Calculated properties

crystal; space group; method; remark; result
amorphous Al0.6Zr0.4O1.03N0.44 on GaN; -; r2SCAN meta-GGA; a learned potential made the glass; "dielectric layer mass density 4.033 g cm⁻³; ε_inf (insulator) 4.119"
Ca3ScZr2As6; C2/m, No. 12; r2SCAN meta-GGA; -; "Ca 3d projected DOS at the Fermi level (states/eV per Ca atom) 0.098; Sc 3d projected DOS at the Fermi level (states/eV per Sc atom) 0.11; Zr 4d projected DOS at the Fermi level (states/eV per Zr atom) 0.13; As 4s projected DOS at the Fermi level (states/eV per As atom) 0.002; As 4p projected DOS at the Fermi level (states/eV per As atom) 0.31"
Sc6CSb2; Fm-3m; r2SCAN meta-GGA; -; mean atomic volume 20 A^3/atom
NiAuSn2; Pmmn; r2SCAN meta-GGA; -; calculated electronic band gap 0.0 eV